crystal & symmetry & theory & result \\
\hline
ZnSe & Fm-3m & DFT (r2SCAN) & states at the Fermi level per eV per atom of its element (Zn 3d) 0.020; states at the Fermi level per eV per atom of its element (Se 4p) 0.39 \\
Sr3CaSi8 & R32 & DFT (r2SCAN) & states at the Fermi level per eV per atom of its element (Sr 4d) 0.11; states at the Fermi level per eV per atom of its element (Ca 3d) 0.084; states at the Fermi level per eV per atom of its element (Si 3p) 0.092 \\
Y2NiPd3Ge4 & P-4m2, No. 115 & DFT (r2SCAN) & states at the Fermi level per eV per atom of its element (Y 4d) 0.76; states at the Fermi level per eV per atom of its element (Ni 3d) 0.93; states at the Fermi level per eV per atom of its element (Pd 4d) 0.27; states at the Fermi level per eV per atom of its element (Ge 4s) 0.063; states at the Fermi level per eV per atom of its element (Ge 4p) 0.41 \\
V2CrCo3Ga2 & Pn-3m, No. 224 & DFT (r2SCAN) & states at the Fermi level per eV per atom of its element (V 3d) 0.49; states at the Fermi level per eV per atom of its element (Cr 3d) 0.38; states at the Fermi level per eV per atom of its element (Co 3d) 0.27; states at the Fermi level per eV per atom of its element (Ga 4s) 0.007; states at the Fermi level per eV per atom of its element (Ga 4p) 0.092 \\
CaNi6As4 & P-6m2, No. 187 & DFT (r2SCAN) & states at the Fermi level per eV per atom of its element (Ca 3d) 0.21; states at the Fermi level per eV per atom of its element (Ni 3d) 0.59; states at the Fermi level per eV per atom of its element (As 4s) 0.048; states at the Fermi level per eV per atom of its element (As 4p) 0.34 \\
MnSi & P21/c, No. 14 & DFT (r2SCAN) & states at the Fermi level per eV per atom of its element (Mn 3d) 0.73; states at the Fermi level per eV per atom of its element (Si 3p) 0.10 \\
ScAl8 & I4/mmm, No. 139 & DFT (r2SCAN) & states at the Fermi level per eV per atom of its element (Sc 3d) 0.73; states at the Fermi level per eV per atom of its element (Al 3p) 0.25 \\
ordered Mg0.8Zn0.2Pd3 & P4/mmm, No. 123 & DFT (r2SCAN) & states at the Fermi level per eV per atom of its element (Pd 4d) 1.03; states at the Fermi level per eV per atom of its element (Zn 3d) 0.012 \\